DFT results

| Crystal | Symmetry | System | Theory | Result | measured |
|---|---|---|---|---|---|
| Ac2HfN2S2 | I4/mmm | -1.5% strain applied along the [001] axis | r2SCAN | calculated band gap 1.42 eV | - |
| ferroelectric lithium tantalate | R3c | +0.8% biaxial strain parallel to (10-10) | r2SCAN | lowest optical phonon at the zone centre (negative if imaginary) 143.1 cm⁻¹; mean electronic relative permittivity 4.606; long-wavelength refractive index (mean over directions) 2.146 | unstrained LiTaO3 (R3c): electronic permittivity 4.73 (single crystal, at 500 nm, in the basal plane, square of index near 500 nm, not long-wavelength limit), refractive index 2.175 (single crystal, at 589 nm) |
| CsCr5Se8 | C2/m | at 300 K | r2SCAN | median speed (heat carriers along the worst direction) 1.5 km/s; median lifetime (heat carriers along the worst direction) 22 ps | - |
| PdCuZn2 | P4/mmm | - | r2SCAN | mean Bader charge (Pd) -0.58 e; mean Bader charge (Cu) -0.04 e; mean Bader charge (Zn) 0.31 e | - |